DFT results

r²SCAN run on CdGa4As4Se in R3m finished: band center of the strongest IR absorption = 261 cm⁻¹, intensity of the strongest IR band = 847 km/mol, total infrared absorption intensity = 1934 km/mol, ω_LO,max = 280 cm⁻¹